Simulation summary

compound & symmetry & system & method & remark & result \\
\hline
CaSc2Ga3 & P4/mmm & - & r2SCAN meta-GGA & - & unscreened plasma energy of free electrons 3.75 eV; least unscreened plasma energy over polarisations 2.37 eV; lowest plasmon 13.66 eV; sunlight absorbed by an opaque piece 41 %; daylight through a 10 nm film 21 %; width of hyperbolic range 0.15 eV \\
CaZn5Al7 & Imm2 & - & r2SCAN meta-GGA & - & field gradient Vzz (Ca) -0.62 ×10²¹ V/m²; field gradient's asymmetry (Ca) 0.98; quadrupole coupling size (Ca) 0.614 MHz; highest NQR line (Ca) 0.118 MHz \\
orthorhombic PrFeO$_{3}$ & - & - & r2SCAN+U & - & largest spin moment within a sphere without 4f moments 3.93 μB; mean spin splitting in the top 1 eV of filled states 0.010 eV; mean spin splitting in the bottom 1 eV of empty states 0.004 eV; best other order less best altermagnet 33 meV per magnetic atom \\
LaYRh$_{2}$Ge$_{4}$ & Immm & - & r2SCAN meta-GGA & - & mean Bader charge (La) 1.58 e; mean Bader charge (Y) 1.69 e; mean Bader charge (Rh) -0.97 e; mean Bader charge (Ge) -0.33 e \\
RbGe$_{3}$As$_{3}$ & Pnma & germanium vacancy, site 4c at 0.41 0.25 0.74, in the growth that favours it most & r2SCAN+rVV10 with HSE06 band edges & further charges may be stable & formation energy with Fermi level at valence band top (charge +1) 1.49 eV; formation energy with Fermi level at valence band top (charge 0) 1.65 eV; formation energy with Fermi level at valence band top (charge -1) 2.28 eV; formation energy with Fermi level at valence band top (charge -2) 3.05 eV \\
Co$_{2}$Pd$_{2}$Pt & Immm & - & r2SCAN meta-GGA & - & states at the Fermi level per eV per atom of its element (Co 3d) 0.95; states at the Fermi level per eV per atom of its element (Pd 4d) 0.35; states at the Fermi level per eV per atom of its element (Pt 5d) 0.26 \\
Sn$_{2}$O$_{3}$ & R$\bar{3}$ & - & r2SCAN+rVV10 & - & volume 17 Å³ per atom \\
X$_{1}$-La$_{2}$SiO$_{5}$ (010) with a cubic TlBr (110) overlayer & - & - & r2SCAN+rVV10 & - & work of separation 0.751 J/m²; shortest distance across 2.45 Å; interface dipole 0.563 eV \\
ReB2-type RuB$_{2}$ & - & +2% uniaxial strain along [0001] & r2SCAN-L & - & density of states within about 0.2 eV of the Fermi level 0.397 states/eV per atom; uniaxial stress, positive in tension 13.83 GPa \\
EuGaGe & P63/mmc & - & r2SCAN meta-GGA & - & mean Bader basin volume (Eu) 20.9 Å³; mean Bader basin volume (Ga) 21.1 Å³; mean Bader basin volume (Ge) 27.3 Å³ \\
CsRbLa2O4 & P-6m2 & +3% biaxial strain in the (0001) plane, other dimensions held & r2SCAN+D3(BJ) & without LO-TO splitting & highest zone-center phonon 411 cm⁻¹ \\
Tl$_{3}$PbCl$_{5}$ & P4$_{1}$ & - & r2SCAN+rVV10 & - & energy above hull 5 meV/atom; cohesive energy 3.16 eV/atom; density 6.45 g/cm³; formation energy with spin-orbit coupling -1.206 eV/atom \\
Gd$_{3}$O$_{4}$Cl & Cmcm & - & r2SCAN meta-GGA & - & Neel temperature 6.0 K; mean field temperature 14 K; Curie Weiss temperature -25 K \\
W4ReMo3Sn4 & Amm2 & -1.5% biaxial strain in the (100) plane & DFT-LDA & - & density of states within about 0.4 eV of the Fermi level 0.434 states/eV per atom \\
Th4Pd15Tl & P4/mmm & - & r2SCAN meta-GGA & - & volume 18 Å³ per atom \\
B-Nb$_{2}$O$_{5}$ & C2/c & phosphorus substitutional on niobium & DD-RSH-CAM & - & transition level above valence band (+4/+2) 2.02 eV; transition level below conduction band (+4/+2) 2.88 eV; transition level above valence band (+2/0) 2.29 eV; transition level below conduction band (+2/0) 2.61 eV; transition level above valence band (0/-2) 4.63 eV; transition level below conduction band (0/-2) 0.28 eV \\
BaZn$_{2}$Si$_{2}$O$_{7}$ & Cmcm & potassium substitutional on barium, in the growth that favours it most & r2SCAN with HSE06 band edges & further charges may be stable & formation energy with Fermi level in mid gap 0.21 eV \\
GaAl$_{2}$(PO$_{4}$)$_{3}$ & C2 & - & r2SCAN meta-GGA & - & nearest neighbours (P–O) 1.53 Å; nearest neighbours (Al–O) 1.74 Å; nearest neighbours (Ga–O) 1.82 Å \\
ScGeNbO6 & Pna21 & - & r2SCAN meta-GGA & - & calculated least direct gap 4.03 eV \\
SnClF & Pnma & - & r2SCAN+rVV10 & - & bulk over shear modulus 1.76; longitudinal sound speed 2.89 km/s; transverse sound speed 1.64 km/s; mean sound speed 1.82 km/s; Debye temperature 194 K; minimum lattice thermal conductivity 0.44 W/(m K) \\
HfCoCu & Cmcm & - & r2SCAN meta-GGA & - & unscreened plasma energy of free electrons 4.11 eV; least unscreened plasma energy over polarisations 3.63 eV; lowest plasmon 15.18 eV; plasmonic quality −ε1/ε2 at 633 nm 0.01; sunlight absorbed by an opaque piece 38 %; daylight through a 10 nm film 17 % \\
BaZnGeSe$_{4}$ & Ama2 & at 300 K & r2SCAN+rVV10 & - & cubic forces at classical thermal displacements percent of harmonic 19; four phonon percent of heat carrying phonons scattering 7; tunnelling percent of conductivity 5 \\
Cs$_{3}$LaI$_{6}$ & P4$_{2}$/m & - & HSE06 hybrid DFT & - & electronic permittivity 3.34; refractive index 1.83; birefringence 0.012; reflectance below the gap 0.086; electronic polarisability 50.2 Å³ per formula unit \\
Au4In3Sb & Pmm2 & - & r2SCAN meta-GGA & - & calculated band gap 0.0 eV \\